Calculations on diiron trisulfide (Fe2S3) [#12] with PBEsol yield a shortest distance from Fe to another atom of 2.147 Å.
With r²SCAN, we obtain for ordered Mg0.5Zn0.5Ni [#123] an absorption of a small sphere in water (400 to 700 nm) of 23 μm²/μm³ and an absorption of a small sphere in water (700 to 1350 nm) of 4.8 μm²/μm³.